Simulation summary

Y<sub>5</sub>Ge<sub>3</sub>S (P6<sub>3</sub>/mcm, hexagonal) was studied in DFT (r2SCAN), where its conventional cell volume (18 atoms) equals 423.2 Å³ and its volume per atom equals 23.51 Å³. Al7AsSb6 (I-4m2) was studied in DFT (r2SCAN), where its conventional cell volume equals 796.9 Å³ and its number of atoms in the cell equals 28. Within hybrid DFT (HSE06), Sc<sub>3</sub>Pd<sub>2</sub>Ni (P4/mmm, tetragonal) is found to have a conventional cell volume of 103.3 Å³, a number of atoms in the cell of 6 and a volume per atom of 17.21 Å³. Within r²SCAN+U, TiV<sub>2</sub>O<sub>4</sub> (P-3m1, trigonal) is found to have a conventional cell volume of 164.8 Å³, a number of formula units Z of 2 and a volume per atom of 11.77 Å³. Within DFT (PBEsol), RbBS<sub>3</sub> (P2<sub>1</sub>/c, monoclinic) is found to have a conventional cell volume of 459.2 Å³ and a number of atoms in the cell of 20. SnZrSe<sub>2</sub>Te<sub>2</sub> (Cm, monoclinic) was studied in r²SCAN+D3(BJ), where its conventional cell volume equals 354.6 Å³ and its number of formula units Z equals 2. Within DFT (r2SCAN), Zr<sub>3</sub>C<sub>2</sub> (P-3m1, trigonal) is found to have a conventional cell volume (5 atoms) of 78.65 Å³. Within r²SCAN+rVV10, Ba<sub>2</sub>Au<sub>4</sub>AlGaGe<sub>2</sub> (C222, orthorhombic) is found to have a conventional cell volume of 454.2 Å³ and a number of formula units Z of 2. ScPd<sub>6</sub>Ge<sub>2</sub> (P-62m, hexagonal) was studied in r²SCAN+rVV10, where its conventional cell volume equals 137.0 Å³ and its number of atoms in the cell equals 9. Within PET-MAD-S 1.6 (machine-learned potential), HfZr2TiO8 (Pm) is found to have a conventional cell volume of 136.0 Å³ and a number of formula units Z of 1. Within DFT (r2SCAN), Heusler Rh<sub>2</sub>MnPb is found to have a conventional cell volume of 257.0 Å³ and a number of atoms in the cell of 16. Ca<sub>8</sub>PdGe<sub>11</sub>O<sub>32</sub> (C2/m, monoclinic) was studied in hybrid DFT (HSE06), where its conventional cell volume (Z = 2) equals 1219 Å³ and its volume per atom equals 11.72 Å³. BaSr2MgAs2O (I4mm) was studied in hybrid DFT (HSE06), where its conventional cell volume equals 373.5 Å³ and its number of atoms in the cell equals 14. UMn<sub>2</sub> (Imma, orthorhombic) was studied in DFT (LDA), where its conventional cell volume (12 atoms) equals 159.8 Å³ and its volume per atom equals 13.31 Å³. ScZr2Zn (P4/mmm) was studied in DFT (r2SCAN), where its conventional cell volume (4 atoms) equals 82.40 Å³. Within DFT (r2SCAN), SrInGeH (P3m1, trigonal) is found to have a conventional cell volume (4 atoms) of 87.76 Å³.